Simulation summary

Crystal & Space group & Functional & Remark & Result \\
\hline
TiCuSr3O6 & C2/c & PET-OMat-S (machine-learned potential) & - & unit cell volume 619.4 Å³; number of atoms in the cell 44; volume per atom 14.08 Å³ \\
β-FeNaO2 & - & rVV10 & - & unit cell volume (Z = 4) 218.6 Å³ \\
Ag2CuF4 & Cmce & DFT-PBEsol & - & unit cell volume 422.6 Å³; number of atoms in the cell 28 \\
Fe12NbTa3 & Im-3m & SevenNet-0 (machine-learned potential) & - & unit cell volume 416.2 Å³; number of formula units Z 2 \\
Sc15Bi16TlO48 & R3 & DFT (r2SCAN) & - & unit cell volume (hexagonal axes) 3336 Å³; number of formula units Z 3 \\
ZnAg2SiSe3S & Pmn2_1 & DFT-PBEsol & - & unit cell volume 361.9 Å³; number of formula units Z 2 \\
GeHf2C2Sn & P3m1 & DFT (LDA) & - & unit cell volume (6 atoms) 106.3 Å³ \\
Bi2PdSr3 & Pnma & DFT (r2SCAN) & - & unit cell volume (Z = 4) 807.8 Å³ \\
ordered Cs0.5K0.5F & R-3m & DFT-PBE & - & unit cell volume (hexagonal axes, 12 atoms) 288.3 Å³ \\
GaS & P-6m2 & PBE+D3(BJ) & - & unit cell volume (8 atoms) 173.6 Å³ \\
Co2RbSe2 & I4/mmm & MACE-MPA-0 (machine-learned potential) & - & unit cell volume 214.6 Å³; number of atoms in the cell 10 \\
ZnRuBa2N & P4/mmm & DFT (LDA) & - & unit cell volume (5 atoms) 117.6 Å³ \\
ordered Hf0.5Zr0.5N & P-6m2 & DFT-PBE & - & unit cell volume 47.64 Å³; number of atoms in the cell 4 \\
GeZrO3 & P4mm & DFT-PBEsol & - & unit cell volume 69.04 Å³; number of atoms in the cell 5 \\
SiGe & C2/m & DFT (r2SCAN) & - & unit cell volume (24 atoms) 511.8 Å³ \\
CoAg & R-3m & DFT-PBEsol & - & unit cell volume (hexagonal axes, 6 atoms) 82.46 Å³ \\
Sr12Tl10O17 & C2/m & hybrid DFT (HSE06) & - & unit cell volume (78 atoms) 1587 Å³; volume per atom 20.35 Å³ \\
PtSrBaH6 & C222_1 & DFT (r2SCAN) & - & unit cell volume (Z = 4) 478.8 Å³; volume per atom 13.30 Å³ \\
GaCdMg2Ba & I4mm & DFT-PBEsol & - & unit cell volume (10 atoms) 266.9 Å³ \\
MgV2O6H2 & Pnma & DFT (r2SCAN) & - & unit cell volume (Z = 4) 410.1 Å³ \\
K3BAs2 & C2/c & DFT-PBEsol & - & unit cell volume (Z = 4) 724.1 Å³ \\
SnZn3Se4 & P4/mmm & PET-OMat-S (machine-learned potential) & - & unit cell volume (Z = 1) 172.7 Å³; volume per atom 21.58 Å³ \\
GaGeSiO6 & P2 & PBE+D3(BJ) & - & unit cell volume (9 atoms) 149.2 Å³ \\
Rb4BiSbCl12 & R-3m & r2SCAN+rVV10 & - & unit cell volume (hexagonal axes, Z = 3) 1586 Å³ \\
LaSbS2Br2 & P2_1/c & PBE+D3 & - & unit cell volume 1313 Å³; number of atoms in the cell 48 \\
Nb5Si3 & I4/mcm & DFT (r2SCAN) & - & unit cell volume 515.2 Å³; number of formula units Z 4; volume per atom 16.10 Å³ \\
ScNbSe4 & P-6m2 & PBE+D3(BJ) & - & unit cell volume 133.5 Å³; number of atoms in the cell 6 \\
In6Cu & P4/mmm & DFT (r2SCAN) & - & unit cell volume 168.5 Å³; number of atoms in the cell 7 \\
B2 CoTi & Pm-3m & DFT (LDA) & - & unit cell volume (2 atoms) 24.42 Å³ \\
In4PAs2Sb & R3m & DFT-PBEsol & - & unit cell volume (hexagonal axes) 696.1 Å³; number of formula units Z 3 \\
Al4NiGe & P4/mmm & DFT (r2SCAN) & - & unit cell volume 99.94 Å³; number of formula units Z 1 \\
PbBi2Y & P4/mmm & BLYP & doubtful: it relaxed to a cell whose proportions differ from the given one's by over 8% & unit cell volume (Z = 1) 131.6 Å³ \\